DFT results

r²SCAN predicts that the 119Sn Mössbauer spectrum of Sr₃Ni₄Sn₄ (I-43m, no. 217) has a Sn isomer shift δ (vs. CaSnO₃ or SnO₂) of 1.88 mm/s, a ΔE_Q(Sn) of 1.21 mm/s, a zz component of the Sn electric-field-gradient tensor in its principal axis system of -14.6 ×10²¹ V/m² and a tin electric field gradient (EFG) asymmetry parameter of 0.00.
DD-r²SCANH with spin-orbit coupling gives Mg₂HgSe₃ (Cc, no. 9) a minimum direct energy gap less the fundamental gap with the dielectric-dependent hybrid DD-r²SCANH of 0.00 eV.
r²SCAN, with a whole hole gives TiS (P-6m2, no. 187) (element: S, hole: whole) an energy of the first inflection in the sulfur K-edge XANES in the full core-hole (FCH) approximation of 2471.6 eV, a position of the lowest-energy peak in the sulfur K-edge X-ray absorption spectrum calculated with a full 1s core hole of 2472.7 eV, a S K-edge XANES first-peak cross section (full core hole) of 0.161 Mb and a position of the sulfur K-edge absorption maximum in the full core-hole (FCH) approximation of 2472.7 eV.
r²SCAN+rVV10 predicts that InGaSb₂(001) (P-4m2) [zincblende (100)]/RbCaF₃(100) (Pm-3m) has a work of separation (WoS) of 0.50 J/m2, a shortest interfacial contact distance of 1.99 Å and an interface dipole potential of 1.90 eV.
r²SCAN+U gives Gd₃Cu₂CmO₈ (P4mm, no. 99) a total magnetic moment of 0.00 μB per formula unit.
r²SCAN gives YTcRu (Imma, no. 74) a magnetization M of 0.00 μB per atom.
r²SCAN+rVV10 predicts that I-42d SiO2(100) on Im-3 IrAs3(110) has a shortest interfacial contact distance of 1.78 Å.
r²SCAN+rVV10 gives Fm-3m NaBr(100) on P63/mmc WSe2(0001) a work of separation (WoS) of 0.238 J/m2, a shortest interfacial contact distance of 3.70 Å and an interface dipole potential of 0.0300 eV.